Calculated properties

[r²SCAN] vanadium diantimonide (C2/m, #12): density of states at the Fermi level = 0.20 per eV per atom
[r²SCAN] Rb2MoO3(SeO3) (Pnma): computed band gap = 3.46 eV
[HSE06] NbTeSe (R3m, #160): highest Nb on-site moment magnitude within atom-centered spheres = 0.60 μ_B
[r²SCAN] La₃SbO₃ (C2/m, #12): highest polar longitudinal optical phonon frequency = 520 cm-1
[r²SCAN+U] Cr₄NiZnO₈ (Cm, #8): elastic modulus c44 = 26.0 GPa, elastic modulus c55 = 38.7 GPa, elastic modulus c66 = 78.3 GPa, elastic modulus c15 = -15.1 GPa, elastic modulus c25 = 15.5 GPa, elastic modulus c35 = 4.3 GPa
[r²SCAN+rVV10 shifted to the HSE06 gap] AgRb₄I₂Br (P2/m, #10): computed absorption edge offset above E_g = 0.00 eV, energy at which direct absorption first reaches 10 per micrometre = 2.69 eV, direct-transition absorption coefficient α(589 nm) = 0.00 per μm, theoretical maximum power conversion efficiency of a 0.5 μm thick solar cell from direct absorption = 11.7 %
[r²SCAN] YLi₂NaAs₂ (P3̄m1, #164): formation energy relative to the convex hull = 7 meV/atom, energy of cohesion = 3.44 eV atom⁻¹, crystallographic density D_x = 4.02 g/cm^3
[r²SCAN] EuMnSbF (P4/nmm): electron effective mass for density of states calculations = 2.0 m_0, conduction-band effective DOS at 300 K = 7e+19 per cm³, spacing of the two lowest conduction bands in the spin channel of the CBM = 0.08 eV, m*_DOS,h = 33 m_0, 300 K effective density of valence-band states N_V = 4.7e+21 per cm³, energy separation to the next valence band of the same spin = 0.00 eV
[r²SCAN+rVV10] ordered K₀.₂Na₀.₈Br (C2/m, #12): formation energy relative to the convex hull = 14 meV/atom, energy of cohesion = 3.11 eV atom⁻¹, crystallographic density D_x = 3.21 g/cm^3
[r²SCAN] Al₄CuIr₂Ru (P4mm, #99): enthalpy of formation = -0.80 eV atom⁻¹
[r²SCAN+rVV10] SnSc₂O₅ (P6₃/mmc, #194): net spin moment = 0.00 μB per atom
[r²SCAN+U] Li₅Fe₂C₂O₁₄P₂ (P1, #1): highest spin moment in any atom-centred sphere = 3.99 μ_B
[r²SCAN+rVV10] ordered Mg₀.₄Hg₀.₂Zn₀.₄Se (I4̄m2, #119): computed smallest same-k valence-to-conduction gap with SOC = 1.31 eV
[r²SCAN] PuNiIn5 (P4/mmm): net spin moment = 0.00 μB per atom
[MACE-MPA-0 (machine-learned potential)] Co₄Si (I4/m, #87): minimum optical phonon frequency ω_min at the Γ point (imaginary modes negative) = 169.1 cm-1
[r²SCAN with HSE06 band edges] ordered In₀.₁₂₅Ga₀.₈₇₅As (F4̄3m, #216), As self-interstitial (Asᵢ): number of singly occupied orbitals in the +1 charge state = 0.00, number of singly occupied orbitals in the 0 charge state = 1, number of singly occupied orbitals in the -1 charge state = 0.00
[r²SCAN] La₃SbTe₂ (Immm, #71): enthalpy of formation = -1.77 eV atom⁻¹
[r²SCAN] Ga₂ZnY₂ (P4/mbm, #127): smallest gallium–gallium separation d_min = 2.60 angstrom, d_NN(Zn–Ga) = 2.70 angstrom, d_NN(Y–Ga) = 2.95 angstrom
[r²SCAN+rVV10 shifted to the HSE06 gap] C₄H₁₃NO₆P₂Zn (P1̄, #2): long-wavelength index of refraction = 1.59, electronic contribution to the dielectric constant = 2.53, index of refraction at 589 nm = 1.60, long-wavelength Δn = 0.023, birefringence value (Δn) at λ = 589 nm = 0.023, Abbe number V_d = 70
[r²SCAN] Sc11Cu4Al9 (Cmmm): crystallographic density D_x = 3.75 g/cm^3, formation energy ΔE_cp relative to the most competing phases = 2 meV/atom, energy of cohesion = 4.30 eV atom⁻¹, total density of states (TDOS) at E_F = 0.58 per eV per atom
[r²SCAN] AlBa₃Ge₃ (Imm2, #44): elastic modulus c44 = 22.2 GPa, elastic modulus c55 = 13.3 GPa, elastic modulus c66 = 36.5 GPa
[r²SCAN] ordered Mg₀.₅Hg₀.₅S (I4̄2d, #122): root-mean-square displacement of Mg along one axis at 0 K = 0.061 angstrom, root-mean-square displacement of Hg along one axis at 0 K = 0.046 angstrom, root-mean-square displacement of S along one axis at 0 K = 0.054 angstrom
[r²SCAN+rVV10 with HSE06 band edges] tetragonal KAgO(110) grown on TiO₂(101) (P4₂/mnm): valence band offset ΔE_v (positive if lower in TiO₂) = -0.435 eV, conduction band offset ΔE_c (positive if lower in TiO₂) = -0.850 eV
[HSE06] V₆Fe₄Cu₃O₂₄ (P1, #1): computed lowest direct bandgap = 3.36 eV
[r²SCAN and r²SCAN+rVV10] C₈H₁₀K₄O₁₃ (C2, #5): electronic contribution to the dielectric constant = 2.36, index of refraction (n) = 1.54, optical anisotropy Δn = 0.043, optical reflectivity at photon energies below E_g = 0.045, optical polarizability = 28.0 Å³ per formula unit, highest polar longitudinal optical phonon frequency = 3485 cm-1
[r²SCAN + SOC] In₂PbK₂O₆ (C2/m, #12): valence-band spin splitting = 0.00 meV, valence-band linear Rashba/Dresselhaus spin-splitting coefficient = 0.00 eV Å, conduction band spin-splitting energy = 0.00 meV, spin-splitting parameter α of the conduction band = 0.00 eV Å
[r²SCAN+rVV10] a-Al₀.₃₂B₀.₃₁Si₀.₂₅Zr₀.₁₂O₁.₆₈₅ (remark: a learned potential made the glass): mean Z*_Al = 2.79 e, mean Z*_B = 2.25 e, mean Z*_O = -1.74 e, mean Z*_Si = 3.32 e, mean Z*_Zr = 4.31 e
[r²SCAN+rVV10] NpCa₂LiSe₄ (P2/m, #10): abs(m_spin) on Np (SOC) = 3.57 μ_B, total spin moment M_spin with spin–orbit coupling (SOC) = 3.88 μB per formula unit
[r²SCAN] AgMg2GaS4 (I-42m): enthalpy of formation = -1.14 eV atom⁻¹
[r²SCAN] Pt₃PdSrB (P6/mmm, #191): reflectivity at 450 nm = 50 %, reflectivity at 550 nm = 57 %, reflectivity at 633 nm = 55 %, reflectivity at 650 nm = 56 %
[r²SCAN] barium metagermanate (P2₁2₁2₁, #19): average on-site IFC (Ba) = 86 N/m, average on-site IFC (Ge) = 585 N/m, average on-site IFC (O) = 229 N/m
[r²SCAN] AgMnIn4S8 (R3m), at 600 K: upper cut-off frequency enclosing 50% of the integrated spectral thermal conductivity κ(ω) for 100 nm grains = 35 cm-1, upper cut-off frequency enclosing 90% of the integrated spectral thermal conductivity κ(ω) for 100 nm grains = 117 cm-1